Simulation summary

Formula & Space group & System & Functional & Result \\
\hline
MnAlZrO$_{5}$ & P$\bar{1}$ & - & r²SCAN+U & volume 11 Å³/atom \\
Li$_{5}$Pt$_{2}$Ge$_{4}$ & P$\bar{3}$m1 & - & r2SCAN meta-GGA & magnetic moment 0.0 μB/atom \\
La$_{2}$Au$_{4}$Al$_{3}$Sn & P$\bar{4}$m2 & - & r2SCAN meta-GGA & bulk modulus 98 GPa \\
C$_{3}$H$_{8}$NaO$_{6}$P & P2$_{1}$/c & - & r²SCAN+rVV10 & electron density of states mass 6.6 m_e; effective density of conduction states at 300 K 4.2e+20 per cm³; distance to the next conduction band 0.00 eV; hole mass 5.2 m_e; hole density of states mass 4.5 m_e; effective density of valence states at 300 K 2.4e+20 per cm³ \\
NbVCTe$_{2}$ & P3m1 & - & r²SCAN+rVV10 & band centre from the Fermi level (filled shells, Te 5s) -11.54 eV; electrons per atom (filled shells, Te 5p) 4.1; band centre from the Fermi level (filled shells, Te 5p) -3.38 eV \\
ordered AgInTe$_{0.5}$S$_{1.5}$ & C2 & - & an optimally tuned hybrid with spin-orbit coupling & calculated band gap 1.6 eV \\
Ba$_{2}$AgZn$_{3}$Sb$_{4}$ & P$\bar{4}$m2 & - & r²SCAN+rVV10 & plasma frequency 4.65 eV; rms Fermi velocity 9.58 ×10⁵ m/s; resistivity times mean free path 24.5 ×10⁻¹⁶ Ω m²; lowest plasma frequency 0.74 eV; highest plasma frequency 5.67 eV; resistivity times mean free path along best axis 16.6 ×10⁻¹⁶ Ω m² \\
In$_{3}$Te(11$\bar{2}$0) slab & R$\bar{3}$m & film thickness 4.1 Å & r2SCAN meta-GGA & work function 4.1 eV \\